DFT results

| Compound | Symmetry | Method | Result |
|---|---|---|---|
| Sr3YFeN4 | P21 | DFT-r2SCAN | unit cell volume 654.5 Å³; number of atoms in the cell 36 |
| monoclinic CaSrAt4 | P2/m, monoclinic | r2SCAN+rVV10 | unit cell volume 279.5 Å³; number of atoms in the cell 6 |
| orthorhombic Fe3B4 | Immm, orthorhombic | DFT-r2SCAN | unit cell volume (14 atoms) 108.4 Å³ |
| Sr3LaP3 | R3c | r2SCAN+rVV10 | unit cell volume (hexagonal axes, 42 atoms) 1164 Å³ |